DFT results

At the r2SCAN+D4 level, CdLiNaO2 [P3m1] (+1.5% biaxial strain in the (11-20) plane) shows an ε(0) of 10.0.

At the r²SCAN level, Sn2P2S6 [Pc] shows an ε(0) of 23.8. In the lab, Sn2P2S6 (Pc) shows a static permittivity of 300 (ferroelectric, single crystal, along x-axis, 298 K, eps11, at 1 kHz, brown crystal).

At the r²SCAN level, ScK2CsP2O8 [P-3m1] (-1.2% uniaxial strain along [11-20]) shows an ε(0) of 9.2.

According to r2SCAN+U and HSE06, MnZnAg2O4 [P2/m] has an ε(0) of 11.8.

At the r²SCAN level, Cu2B2Se3S [C2] shows an ε(0) of 9.8.

At the r²SCAN level, Na3RhCl6 [P-31c] shows an ε(0) of 5.3.

According to GGA-PBEsol, TiAl2CaO6 [R-3] has an ε(0) of 17.3.

According to r²SCAN, PdSeO4 [C2/c] has an ε(0) of 5.7.

At the GGA-PBEsol level, ZrMo2O8 [C2/c] (+1% uniaxial strain along [100]) shows an ε(0) of 14.1.

According to r2SCAN and HSE06, IrBaF6 [R-3] has an ε(0) of 7.5.

At the r2SCAN+D3(BJ) level, SnInAgO4 [I-4] (remark: doubtful: it relaxed to a cell whose proportions differ from the given one's by over 8%) shows an ε(0) of 9.7.

At the r²SCAN level, TaAlMg2N4 [Pmn2_1] shows an ε(0) of 9.1.

At the GGA-PBEsol level, Sc2SeS2 [Pm] (remark: doubtful) shows an ε(0) of 18.4.

According to r2SCAN and r2SCAN+rVV10, AsPO4 [Pnma] has an ε(0) of 8.5.

At the r²SCAN level, BeK3F5 [I4/mcm] shows an ε(0) of 6.2.

At the BLYP level, K2NaRhH6 [P-3m1] shows an ε(0) of 6.2.

According to r2SCAN+D3(BJ), Be2Na2SbAs [P-6m2] (1 + 1 superlattice) has an ε(0) of 11.8.

At the GGA-PBEsol level, Sr5N2SeS [Cm] (remark: doubtful) shows an ε(0) of 18.3.

According to r2SCAN and r2SCAN+rVV10, ordered Cd0.75Zn0.25Te [I-42m] has an ε(0) of 10.5.

At the r²SCAN level, MgLi2Si [P-43m] shows an ε(0) of 26.8.

At the r²SCAN level, ZnO [P6_3mc] shows an ε(0) of 9.2. Measurements on ZnO (hexagonal, P63mc) find a static permittivity of 7.9 (300 K).

According to PBE0, spinel Cr2CdS4 [Fd-3m] has an ε(0) of 10.1. Measurements on it find a static permittivity of 9.66 (spinel, 79 K).

At the r2SCAN+U and HSE06 level, Cr3RbO8 [C2/m] shows an ε(0) of 7.0.

According to r2SCAN and r2SCAN+rVV10, Bi2Ca2Se5 [P-3m1] has an ε(0) of 28.3.

According to r²SCAN, Be2SnSiP4 [I-4] (+3% biaxial strain in the (001) plane) has an ε(0) of 11.2.

According to r2SCAN and r2SCAN+rVV10, CH3LaO7S [P4_3] has an ε(0) of 8.4.

At the GGA-PBEsol level, Ca4PCl5 [C2/m] (-1% uniaxial strain along [100]) shows an ε(0) of 7.6.

At the r2SCAN and r2SCAN+rVV10 level, Ga2Te2Se [Cc] shows an ε(0) of 11.9.

According to GGA-PBEsol, K2RbTeH [P4/mmm] has an ε(0) of 11.9.

At the r²SCAN level, MgCaGeO4 olivine shows an ε(0) of 7.5.

At the r2SCAN+U and HSE06 level, MnB2S4O16 [P21/c] shows an ε(0) of 5.2.

At the r2SCANh level, beta-Ga2O3 [C2/m] shows an ε(0) of 10.6. When it is measured, the static permittivity is 10 (β, monoclinic).